According to hybrid DFT (HSE06), a neutral Sc vacancy in ScCoZn (space group P31m) (27-atom cell, from the pure elements) (remark: doubtful: it includes the strain energy of another functional's geometry) has an E_f of -4.43 eV.
At the r2SCAN+rVV10 level, a neutral v_Se center in GeAsSe (space group #52) (selenium chemical potential at its upper limit) shows an E_f of 1.66 eV.
According to PET-OMat-S (machine-learned potential), a neutral S_C center in MgSc4C2S (space group #187) (32-atom cell, μi = μi(pure element)) has an E_f of -2.15 eV.
At the DFT (r2SCAN) level, a neutral O interstitial in Ti2FeIr (space group Fm-3m) (32-atom cell, from the pure elements) shows an E_f of -2.52 eV.
At the DFT (PBEsol) level, a neutral Hf_Zr center (site 2 of 2) in ordered Hf0.25Zr0.75N (space group #187) (32-atom cell, μi = μi(pure element)) shows an E_f of 0.06 eV.
According to DFT (r2SCAN), a neutral v_Si center in NdScSi (space group #139) (silicon chemical potential at its upper limit) has an E_f of 3.05 eV.
According to PET-MAD-S 1.6 (machine-learned potential), a neutral S_Se center (site 2 of 2) in Ge6S3Se2Te (space group #8) (36-atom cell, μi = μi(pure element)) (remark: doubtful: it relaxed to a cell whose proportions differ from the given one's by over 8%) has an E_f of -0.07 eV.
At the r2SCAN+U level, a neutral Va_O center in SrV3O7 (space group #62) (under oxygen-rich conditions, 8d position at fractional coordinates 0.05, 0.55, 0.74) shows an E_f of 4.62 eV.